DFT results

Q: What does r2SCAN give for SrAuF6 (P-1)?
A: The average atomic basin volume of strontium from Bader analysis is 16.6 Å³, the average atomic basin volume of gold from Bader analysis is 13.1 Å³ and the average atomic basin volume of fluorine from Bader analysis is 12.7 Å³.

Q: What does r²SCAN+rVV10 give for PdY8Ge3Te4 (R-3m, No. 166)?
A: The distance between the nearest yttrium and germanium atoms is 2.88 Å, the distance between the nearest yttrium and palladium atoms is 2.90 Å and the distance between the nearest yttrium and tellurium atoms is 3.13 Å.

Task: estimate the r2SCAN result for Ga11PdCa (C2/m, No. 12).
Answer: (ρλ)_max (worst transport axis) 15.8 ×10⁻¹⁶ Ω m²

Task: estimate the r2SCAN result for Rh4Pd2Sn2B (I4/mmm).
Answer: ρ_calc 11 g/cm3

Task: estimate the r2SCAN result for Nb2Ba4O9 (P6_3/m, No. 176).
Answer: mh* (ab plane) 6.2 mₑ and mh* (∥ c) 7.6 mₑ

Task: estimate the HSE06 result for a Mn-for-Si substitution in non-crystalline HfSiO (atomic ratio Hf:Si:O = 16.7:16.7:66.7) (mean over sites) (remark: this method failed its lab check; a learned potential made the glass).
Answer: defect U_eff, charge state 0 0.98 eV and defect U_eff, charge state -1 1.40 eV

Q: What does r2SCAN give for ReK5O6 (C2/m, No. 12)?
A: The stiffness matrix element C46 is -3.1 GPa.

Q: What does r2SCAN give for AgHgRhCl6 (P-31c)?
A: The electron occupation of the 3p subshell per chlorine atom is 5.4 and the centroid of the occupied Cl 3p PDOS (E_VBM = 0) is -2.80 eV.

Q: What does HSE06 give for Cl migration by the interstitial mechanism in LaAlO3 (rhombohedral, charge -1) (remark: The lowest form's or the saddle's largest moves, in the smaller cell and then in HSE06, add up to over 0.8 Å, so HSE06's value is less sure; this method missed its lab check)?
A: The three-dimensional diffusion barrier is 0.97 eV.

Task: estimate the r²SCAN+rVV10 result for MgGeAs2(001) covered by cubic CuI(100).
Answer: shortest cross-interface distance d_min 2.30 Å

Q: What does r²SCAN+rVV10 give for SnTeSe3 (P6_3mc, No. 186)?
A: The Drude plasma energy ħΩ_p is 0.39 eV, the root mean square (RMS) electron velocity on the Fermi surface is 3.17 ×10⁵ m/s, the smallest intraband plasma frequency is 0.38 eV, the largest principal plasma frequency is 0.39 eV and the resistivity scaling figure of merit ρλ for the best axis is 989 ×10⁻¹⁶ Ω m².

Q: What does r²SCAN+rVV10 with HSE06 band edges give for I on Se's site in InSbSe (Cm) (site 2a at 0.89 0 0.22) (remark: further charges may be stable)?
A: The emission FWHM at 300 K for hole capture in charge state -1 is 0.28 eV.

Task: estimate the r2SCAN result for Pt2Fe6LaNaSb24 (R-3, No. 148).
Answer: electronic dielectric permittivity εel (r2SCAN meta-GGA) 27.02

Task: estimate the r2SCAN result for GaVTiC (P-3m1, No. 164).
Answer: real part of the dielectric constant at a wavelength of 633 nm 6.7 and imaginary relative permittivity (2nk) at 633 nm 23

Task: estimate the r2SCAN result for Be2Fr3F8 (R-3m, No. 166).
Answer: magnetic ordering temperature in the mean-field approximation 80 K and Weiss temperature 80 K

Task: estimate the r²SCAN+rVV10 with HSE06 band edges result for a vacant Mg site in GaMgAgSe3 (Cm, No. 8) (in the growth that favours it most) (remark: further charges may be stable).
Answer: E_form (EF at midgap) 0.71 eV

Q: What does r2SCAN give for SnIr2Ca2 (Immm, No. 71)?
A: The electron occupation of the 5d subshell per iridium atom is 8.4, the normalized first moment of the occupied Ir 5d projected density of states about EF is -2.55 eV, the electron occupation of the 5s subshell per tin atom is 1.5, the normalized first moment of the occupied Sn 5s projected density of states about EF is -8.13 eV, the electron occupation of the 5p subshell per tin atom is 3.1 and the normalized first moment of the occupied Sn 5p projected density of states about EF is -3.37 eV.

Task: estimate the r²SCAN+rVV10 result for I-42d AgAlSe2(110) on P-4m2 AlInP2(100) [zincblende (110)], fit 2 (remark: this method missed its lab check).
Answer: valence band offset Ev(film) − Ev(substrate) -0.21 eV and conduction band offset Ec(film) − Ec(substrate) -0.24 eV

Task: estimate the r²SCAN+rVV10 result for ZnCuSb (Cmcm, No. 63).
Answer: softest optical mode frequency at q = 0 (negative if unstable) 53.90 cm^-1

Task: estimate the r2SCAN result for MoRh6In (P4/mmm).
Answer: distance between the nearest molybdenum and rhodium atoms 2.67 Å, minimum Rh–Rh interatomic distance 2.67 Å and distance between the nearest rhodium and indium atoms 2.74 Å

Task: estimate the r²SCAN+U+rVV10 result for Fe2CoRbBr8 (P1, No. 1).
Answer: modulus of the cobalt nuclear quadrupole coupling e²Qq/h 79.3 MHz and highest-frequency Co NQR line 17.0 MHz

Task: estimate the r2SCAN result for a randomly substituted solid solution of AgRh0.267In0.733O2 (R-3m, No. 166).
Answer: mean nearest-neighbor In–O bond distance 2.17 Å and mean nearest-neighbor Rh–O bond distance 2.06 Å

Q: What does r2SCAN give for Sc8CO3N3 (R-3m, No. 166)?
A: The wavelength of the reflectance dip is 460 nm and the reflectance R(λ_dip) is 15 %.

Q: What does r²SCAN+rVV10 give for C12H8Cl2N2O2Os (Pc, No. 7)?
A: The b-axis electron effective mass is 2.2 mₑ and the electron effective mass along a direction 3° from [100] is 20 mₑ.

Q: What does r²SCAN with HSE06's shift give for amorphous Si71Al20Mg9 oxide (remark: a learned potential made the glass)?
A: The calculated optical band gap (Tauc) is 6.761 eV and the real part of the refractive index at 633 nm is 1.497.

Q: What does r²SCAN+rVV10 give for C12H12F8I2N2 (P2_1/c, No. 14)?
A: The ΔHf is -0.52 eV atom⁻¹.

Q: What does r²SCAN+rVV10 shifted to the HSE06 gap give for Tl2AgGdI6 (P-3)?
A: The ordinary-ray index of refraction at a wavelength of 589 nm is 2.27 and the c-axis refractive index at 589 nm is 2.22.

Task: estimate the r2SCAN result for IrPTe (Pbca, No. 61).
Answer: vibrational Helmholtz energy A_vib at 50 K 41 meV atom⁻¹, vibrational Helmholtz energy A_vib at 100 K 38 meV atom⁻¹, vibrational Helmholtz energy A_vib at 200 K 24 meV atom⁻¹, vibrational Helmholtz energy A_vib at 298 K 0.0 meV atom⁻¹, vibrational Helmholtz energy A_vib at 600 K -116 meV atom⁻¹ and vibrational Helmholtz energy A_vib at 1000 K -327 meV atom⁻¹

Task: estimate the r2SCAN result for Rh6TaZr5 (C2/m, No. 12).
Answer: interband ε2 at 3 eV 15 and interband ε2 at 5 eV 14

Q: What does r²SCAN+rVV10 give for ZrSiO4(110) covered by Ag2F(10-10) (remark: this method failed a lab check: work of separation)?
A: The work of separation (WoS) is 1.22 J m⁻².

Task: estimate the r²SCAN+U result for Co3B2O6 (Pnnm, No. 58) (at 300 K).
Answer: lattice thermal conductivity along the a axis within a single 100 nm grain 5.0 W/(m K), lattice thermal conductivity along the b axis within a single 100 nm grain 4.8 W/(m K) and κL ∥ c (within one 100 nm grain) 4.2 W/(m K)

Q: What does r2SCAN give for AuNb2N (Cmcm, No. 63)?
A: The stiffness matrix element C11 is 299 GPa, the stiffness matrix element C12 is 196 GPa, the stiffness matrix element C13 is 101 GPa, the stiffness matrix element C22 is 327 GPa, the stiffness matrix element C23 is 178 GPa and the stiffness matrix element C33 is 395 GPa.